DFT results

Formula  Symmetry  System  Functional  Remark  Result
Nb3Mn3Ge2Si  P-62m  -  r²SCAN with spin–orbit coupling  -  orbital moments (spins along b, Nb) 0.000 μB; orbital moments (spins along [210], Nb) -0.005 μB
spinel magnesium orthogermanate  -  Mg_i  r²SCAN with HSE06 band edges  further charges may be stable  emission width at 300 K (hole capture at charge 0) 0.73 eV
Ba2RhPtZn6  Fm-3m  -  r²SCAN  -  states at Fermi level with spin-orbit coupling 0.23 per eV per atom
CoInTeO6  P312  -  r²SCAN+U shifted to the HSE06 gap  -  onset of direct absorption at 1 per μm 4.08 eV; calculated onset above band gap 0.68 eV; onset of direct absorption at 10 per μm 4.38 eV; direct absorption at 589 nm 0.00 per μm; efficiency of an ideal solar cell 0.5 μm thick by direct absorption 0.1 %
cadmium beryllium sulfide (CdBeS2)  Pna21  Li_Cd  DD-RSH-CAM  further charges may be stable  transition level above valence band (+1/-1) 0.64 eV; transition level below conduction band (+1/-1) 3.51 eV
Zr4SnC2Se  P-6m2  neutral Zr vacancy (site 2 of 2), 32-atom cell  r²SCAN  doubtful  density of states within about 0.4 eV of the Fermi level 0.271 states/eV per atom
BaFe4O7  P63/m  (10-11) surface, ending in O over O and Fe, from the bulk band edges  HSE06  -  surface ionization energy 6.04 eV
SrCa5S6  C2/m  N on S's site, site 8j at 0.24 0.33 0.75, in the growth that favours it most  r²SCAN with HSE06 band edges  -  formation energy with Fermi level at valence band top (charge +2) 0.18 eV; formation energy with Fermi level at valence band top (charge +1) 1.08 eV; formation energy with Fermi level at valence band top (charge 0) 1.65 eV; formation energy with Fermi level at valence band top (charge -1) 3.08 eV